DFT results

CeMo2SbO9 (space group C2/c) by r²SCAN+U -> ratio of bulk to shear moduli (K/G) 1.99, longitudinal wave velocity 4.02 km/s, transverse sound velocity 2.20 km/s, vm 2.46 km/s, Debye temperature (ΘD) 285 K, minimal lattice thermal conductivity (k_min) 0.71 W m⁻¹ K⁻¹
AuK₂O₄P (space group P2₁/m), temp. 300 K by r2SCAN -> constant-volume volumetric heat capacity ρc_v 1.85 MJ/(m³ K)